Calculated properties

We ran r²SCAN on Cd2PtO4 (space group Pbam, orthorhombic) and found that its shear modulus is 55 GPa and its Young's modulus is 148 GPa. When Ba3Ag2Zn2 (space group Immm, orthorhombic) is calculated with r²SCAN, the shear modulus is 6.2 GPa, the Young's modulus is 17.0 GPa, the Poisson's ratio is 0.37, the ρ is 5.43 g/cm^3, the B is 20.4 GPa and the Ranganathan–Ostoja-Starzewski anisotropy index is 1.1. When NiAlS2 (space group I2_12_12_1, orthorhombic) is calculated with r²SCAN, the shear modulus is 36 GPa and the Young's modulus is 96 GPa. We ran r²SCAN+U on Nd2NiO4 (space group I4/mmm, tetragonal) and found that its shear modulus is 82.9 GPa, its Young's modulus is 214 GPa, its Poisson's ratio is 0.29, its ρ is 7.56 g/cm^3, its B is 169 GPa and its Ranganathan–Ostoja-Starzewski anisotropy index is 0.50. We ran r²SCAN on Ba2IrCuAl4 (space group Amm2) and found that its shear modulus is 31.9 GPa, its Young's modulus is 80.2 GPa, its Poisson's ratio is 0.26, its ρ is 5.54 g/cm^3, its B is 54.1 GPa and its Ranganathan–Ostoja-Starzewski anisotropy index is 0.99. We ran r²SCAN on YAs5O14 (space group Pnma, orthorhombic) and found that its shear modulus is 22 GPa and its Young's modulus is 57 GPa. We ran r²SCAN on Ag3Zn2In (space group Pmmn) and found that its shear modulus is 28.2 GPa, its Young's modulus is 76.3 GPa, its Poisson's ratio is 0.35, its ρ is 9.18 g/cm^3, its B is 86.9 GPa and its Ranganathan–Ostoja-Starzewski anisotropy index is 0.41. We ran r²SCAN+rVV10 on C5H6OS2 (space group P2_1/c, monoclinic) and found that its shear modulus is 5.3 GPa, its Young's modulus is 13.8 GPa, its Poisson's ratio is 0.31, its ρ is 1.60 g/cm^3, its B is 11.5 GPa and its Ranganathan–Ostoja-Starzewski anisotropy index is 6.2. We ran r²SCAN on SrAlO(BO3) (space group Pccn, orthorhombic) and found that its shear modulus is 23.1 GPa, its Young's modulus is 62.5 GPa, its Poisson's ratio is 0.36, its ρ is 3.42 g/cm^3, its B is 70.7 GPa and its Ranganathan–Ostoja-Starzewski anisotropy index is 1.3. When LaYRh (space group P2_1/c, monoclinic) is calculated with r²SCAN, the shear modulus is 17.7 GPa, the Young's modulus is 48.0 GPa, the Poisson's ratio is 0.36, the ρ is 6.03 g/cm^3, the B is 55.3 GPa and the Ranganathan–Ostoja-Starzewski anisotropy index is 0.21. We ran r²SCAN on Sr2TiRuO6 (space group P4/mmm, tetragonal) and found that its shear modulus is 110 GPa, its Young's modulus is 278 GPa, its Poisson's ratio is 0.26, its ρ is 5.80 g/cm^3, its B is 192 GPa and its Ranganathan–Ostoja-Starzewski anisotropy index is 0.15. When CoIr (space group C2/m, monoclinic) is calculated with r²SCAN, the shear modulus is 132 GPa, the Young's modulus is 340 GPa, the Poisson's ratio is 0.29, the ρ is 16.3 g/cm^3, the B is 264 GPa and the Ranganathan–Ostoja-Starzewski anisotropy index is 0.12.